DFT results

DFT (r2SCAN) predicts that the LiGeTaO5(001) surface (C2/c, No. 15) (terminated by a half-occupied layer of LiGeO, with O beneath) has a specific surface energy of 1.12 J/m^2.